When TiTc2O6 [P21/c] is calculated with r²SCAN, the conventional cell volume is 195.3 Å³, the number of formula units Z is 2 and the volume per atom is 10.85 Å³.